Calculated properties

Ba3Sr3NbO8 [R-3m, no. 166], at 300 K / r2SCAN / 50% quantile of the κL-weighted phonon frequency distribution for a 100 nm grain size 59 cm^-1 / 90% quantile of the κL-weighted phonon frequency distribution for a 100 nm grain size 281 cm^-1
BaSm2O4 [Pnma, no. 62], at 300 K / r2SCAN / 50% quantile of the κL-weighted phonon frequency distribution for a 100 nm grain size 71 cm^-1 / 90% quantile of the κL-weighted phonon frequency distribution for a 100 nm grain size 145 cm^-1
natroxalate (Na2C2O4), at 300 K / r2SCAN / 90% quantile of the κL-weighted phonon frequency distribution for a 100 nm grain size 157 cm^-1
Zn5Te4S [Imm2], at 300 K / r²SCAN+rVV10 / 50% quantile of the κL-weighted phonon frequency distribution for a 100 nm grain size 46 cm^-1 / 90% quantile of the κL-weighted phonon frequency distribution for a 100 nm grain size 93 cm^-1
half-Heusler FeZrTe, at 600 K / r2SCAN / 50% quantile of the κL-weighted phonon frequency distribution for a 100 nm grain size 119 cm^-1 / 90% quantile of the κL-weighted phonon frequency distribution for a 100 nm grain size 191 cm^-1
Sr3MgGeN4 [Pnna], at 300 K / r2SCAN / 50% quantile of the κL-weighted phonon frequency distribution for a 100 nm grain size 63 cm^-1 / 90% quantile of the κL-weighted phonon frequency distribution for a 100 nm grain size 252 cm^-1
MnIn2Se2S2 [C2, no. 5], at 600 K / r²SCAN+rVV10 / 50% quantile of the κL-weighted phonon frequency distribution for a 100 nm grain size 38 cm^-1 / 90% quantile of the κL-weighted phonon frequency distribution for a 100 nm grain size 75 cm^-1
ZnRh2Te4 [Fd-3m], at 600 K / r²SCAN+rVV10 / 50% quantile of the κL-weighted phonon frequency distribution for a 100 nm grain size 48 cm^-1 / 90% quantile of the κL-weighted phonon frequency distribution for a 100 nm grain size 115 cm^-1
PbAs2O6 [P-31m, no. 162], at 300 K / r2SCAN / 50% quantile of the κL-weighted phonon frequency distribution for a 100 nm grain size 170 cm^-1 / 90% quantile of the κL-weighted phonon frequency distribution for a 100 nm grain size 373 cm^-1
GeSbS [Pnna, no. 52], at 600 K / r²SCAN+rVV10 / 50% quantile of the κL-weighted phonon frequency distribution for a 100 nm grain size 32 cm^-1 / 90% quantile of the κL-weighted phonon frequency distribution for a 100 nm grain size 88 cm^-1
Ni(VO)2(PO4)2 [P21/c], at 300 K / r²SCAN+U / 50% quantile of the κL-weighted phonon frequency distribution for a 100 nm grain size 85 cm^-1 / 90% quantile of the κL-weighted phonon frequency distribution for a 100 nm grain size 287 cm^-1
TbCrO3 [Pnma], at 600 K / r²SCAN+U / 50% quantile of the κL-weighted phonon frequency distribution for a 100 nm grain size 74 cm^-1 / 90% quantile of the κL-weighted phonon frequency distribution for a 100 nm grain size 297 cm^-1
Y2ZrS5 [Pnma], at 600 K / r2SCAN / 50% quantile of the κL-weighted phonon frequency distribution for a 100 nm grain size 61 cm^-1 / 90% quantile of the κL-weighted phonon frequency distribution for a 100 nm grain size 162 cm^-1
ZnVO3 [Pnma, no. 62], at 300 K / r²SCAN+U / 50% quantile of the κL-weighted phonon frequency distribution for a 100 nm grain size 108 cm^-1 / 90% quantile of the κL-weighted phonon frequency distribution for a 100 nm grain size 296 cm^-1
AgBiIn4S8 [R3m, no. 160], at 300 K / r2SCAN / 50% quantile of the κL-weighted phonon frequency distribution for a 100 nm grain size 34 cm^-1 / 90% quantile of the κL-weighted phonon frequency distribution for a 100 nm grain size 129 cm^-1
SrAu2O4 [I4_1/a, no. 88], at 300 K / r2SCAN / 50% quantile of the κL-weighted phonon frequency distribution for a 100 nm grain size 70 cm^-1 / 90% quantile of the κL-weighted phonon frequency distribution for a 100 nm grain size 169 cm^-1
Sr3FeN3 [Cmcm], at 300 K / r2SCAN / 50% quantile of the κL-weighted phonon frequency distribution for a 100 nm grain size 69 cm^-1 / 90% quantile of the κL-weighted phonon frequency distribution for a 100 nm grain size 163 cm^-1
cubic perovskite BaSnO3, at 600 K / r2SCAN / 50% quantile of the κL-weighted phonon frequency distribution for a 100 nm grain size 133 cm^-1 / 90% quantile of the κL-weighted phonon frequency distribution for a 100 nm grain size 310 cm^-1
RuIrF6 [P312, no. 149], at 300 K / r2SCAN / 50% quantile of the κL-weighted phonon frequency distribution for a 100 nm grain size 74 cm^-1 / 90% quantile of the κL-weighted phonon frequency distribution for a 100 nm grain size 160 cm^-1
B8O [Pm, no. 6], at 600 K / r2SCAN / 50% quantile of the κL-weighted phonon frequency distribution for a 100 nm grain size 217 cm^-1 / 90% quantile of the κL-weighted phonon frequency distribution for a 100 nm grain size 463 cm^-1
Zn3CoO4 [Pmn21], at 300 K / r²SCAN+U / 50% quantile of the κL-weighted phonon frequency distribution for a 100 nm grain size 104 cm^-1 / 90% quantile of the κL-weighted phonon frequency distribution for a 100 nm grain size 194 cm^-1
PdSiF6 [R-3, no. 148], at 600 K / r2SCAN / 50% quantile of the κL-weighted phonon frequency distribution for a 100 nm grain size 57 cm^-1 / 90% quantile of the κL-weighted phonon frequency distribution for a 100 nm grain size 168 cm^-1
BaSr2In6O12 [P-6], at 300 K / r2SCAN / 50% quantile of the κL-weighted phonon frequency distribution for a 100 nm grain size 84 cm^-1 / 90% quantile of the κL-weighted phonon frequency distribution for a 100 nm grain size 188 cm^-1
BaSrF4 [I41/amd], at 300 K / r2SCAN / 50% quantile of the κL-weighted phonon frequency distribution for a 100 nm grain size 64 cm^-1 / 90% quantile of the κL-weighted phonon frequency distribution for a 100 nm grain size 204 cm^-1
CaGeF6 [R-3, no. 148], at 300 K / r2SCAN / 50% quantile of the κL-weighted phonon frequency distribution for a 100 nm grain size 50 cm^-1 / 90% quantile of the κL-weighted phonon frequency distribution for a 100 nm grain size 351 cm^-1
Cd2TeS [R3m, no. 160], at 300 K / r²SCAN+rVV10 / 50% quantile of the κL-weighted phonon frequency distribution for a 100 nm grain size 37 cm^-1 / 90% quantile of the κL-weighted phonon frequency distribution for a 100 nm grain size 90 cm^-1
Sr6Mn5O15 [R32, no. 155], at 300 K / r²SCAN+U / 50% quantile of the κL-weighted phonon frequency distribution for a 100 nm grain size 67 cm^-1 / 90% quantile of the κL-weighted phonon frequency distribution for a 100 nm grain size 303 cm^-1
Sr2MgBi2 [Cmc21], at 300 K / r²SCAN+rVV10 / 50% quantile of the κL-weighted phonon frequency distribution for a 100 nm grain size 35 cm^-1 / 90% quantile of the κL-weighted phonon frequency distribution for a 100 nm grain size 76 cm^-1
NiPtHfO6 [P4_2nm, no. 102], at 600 K / r²SCAN+U / 50% quantile of the κL-weighted phonon frequency distribution for a 100 nm grain size 71 cm^-1 / 90% quantile of the κL-weighted phonon frequency distribution for a 100 nm grain size 201 cm^-1
CrSn(PO4)2 [P21/m], at 600 K / r²SCAN+U / 50% quantile of the κL-weighted phonon frequency distribution for a 100 nm grain size 61 cm^-1 / 90% quantile of the κL-weighted phonon frequency distribution for a 100 nm grain size 207 cm^-1
V3MoS8 [Cm, no. 8], at 300 K / r²SCAN+rVV10 / 50% quantile of the κL-weighted phonon frequency distribution for a 100 nm grain size 123 cm^-1 / 90% quantile of the κL-weighted phonon frequency distribution for a 100 nm grain size 225 cm^-1
Na2HPO3 [P21/c], at 300 K / r2SCAN / 50% quantile of the κL-weighted phonon frequency distribution for a 100 nm grain size 65 cm^-1 / 90% quantile of the κL-weighted phonon frequency distribution for a 100 nm grain size 157 cm^-1